Calculated properties

Within PBE+U, MnGeP2 (space group I-42d) (remark: in its own antiferromagnetic order) is found to have a magnetic moment per formula unit of 0.00 μB.
Within DFT (r2SCAN), Mo$_4$TiV$_5$ (space group P4/mmm) is found to have a magnetic moment per formula unit of 1.89 μB.
AgPtF6 (space group C2/c) was studied in DFT (r2SCAN), where its magnetic moment per formula unit equals 0.00 μB.
AlFe$_2$Ni$_2$ (space group R$\bar{3}$m) was studied in HSE12s (remark: another spin order may be lower), where its magnetic moment per formula unit equals 8.38 μB.